According to r²SCAN, Sr2Mn3Bi2O2 (I4/mmm) has a magnetic moment per formula unit of 0.00 μB.
At the r2SCAN+rVV10 level, TlYTe2 (R3m) shows a magnetic moment of 0.00 μB/formula unit.
At the r²SCAN level, Li3VS4 (I-42m) shows a magnetic moment per formula unit of 0.00 μB.
According to r²SCAN, Be4BAs (I41/amd) has a net moment of 0.00 μB/formula unit.
According to r2SCAN+rVV10, K2AcPuSe4 (P2/m) has a total spin moment of 5.00 μB/formula unit.
According to r²SCAN, Cr2S2O9 (Fdd2) (remark: another spin order may be lower) has a total spin moment of 2.00 μB/formula unit.
According to DFT-LDA, MgCdHgCuO4 (Cm) has a total magnetic moment of 0.00 μB per formula unit.
At the HSEsol level, CdAsP (Pna21) shows a magnetic moment of 0.00 μB/formula unit.
At the r²SCAN level, Pb3MgSe2S2 (I4/mmm) shows a magnetic moment per formula unit of 0.00 μB.
At the r²SCAN level, Nb3Si (Cmcm) shows a magnetic moment of 0.00 μB per formula unit.
At the HSE level, YZrCo2 (P4/mmm) (remark: doubtful; other calculations of this phase find no net moment) shows a M_tot per f.u. of 1.36 Bohr magnetons.
According to r²SCAN, Ti2CuAl5 (P4/mmm) has a magnetic moment of 0.00 μB per formula unit.
According to GGA-PBEsol, NbFeAs (P-62m) (remark: not the ground state) has a net moment of 0.48 μB/formula unit.
According to r²SCAN, NaPbF3 (Pna21) has a net moment of 0.00 μB/formula unit.
At the HSE level, TiSn2O6 (P42/mnm) shows a magnetic moment of 0.00 μB per formula unit.
According to r2SCAN+rVV10, CuCd2GaTe4 (I-42m) has a magnetic moment per formula unit of 0.00 μB.
At the BLYP level, FeVO4 (Cmmm) (remark: doubtful; other calculations of this phase find no net moment) shows a magnetic moment of 1.61 μB/formula unit.
According to r²SCAN, HoMgNi (Cmcm) (remark: 4f moments left out) has a net moment of 0.00 μB/formula unit.
At the r²SCAN level, Ca2Pt2Al (C2/c) shows a total magnetic moment of 0.00 μB per formula unit.
At the r2SCAN+rVV10 level, BaMg2In2 (I4/mmm) shows a total spin moment of 0.00 μB/formula unit.
According to r²SCAN, B2 TiNi has a net magnetic moment of 0.00 μB per formula unit.
According to r²SCAN, Ti7Pd9Sb9 (C2) (remark: the magnetic order is undecided) has a net moment of 0.8 μB/formula unit.
At the DFT-LDA level, B2 AgGd (Pm-3m) (remark: other calculations of this phase find no net moment) shows a magnetic moment per formula unit of 7.10 μB.
According to r²SCAN, K2MgSb (Cmcm) (remark: the magnetic order is undecided) has a total spin moment of 0.95 μB per formula unit.